Calculated properties

We ran DFT (r2SCAN) on the (10-10) surface of SmZnSn [P63/mmc] (ending in 0.5 Sm (out of 2 Sm) over Zn (out of ZnSn), Sn (out of ZnSn), 1.5 Sm (out of 2 Sm) and ZnSn) and found that its Δz of surface Sm (positive away from the slab center) is -0.27 Å. When a (001)-oriented Mn₃Sn₂ surface [#62] (Sn termination above 2 Mn) is calculated with DFT (r2SCAN), the Δz of surface Sn (positive away from the slab center) is 0.15 Å. When a (010)-oriented Ga₇AlO₁₂ surface [#2] (O termination above Ga, O, Ga, 2 O, Ga, O, Ga, O, O and Al) is calculated with DFT (r2SCAN), the Δz of surface O (positive away from the slab center) is 0.14 Å. When a (11-1)-oriented K₄Ge(P₂S₆)₂ surface [#15] (S termination above a half-occupied layer of K, S, S and K) is calculated with r2SCAN+rVV10, the Δz of surface S (positive away from the slab center) is -0.06 Å.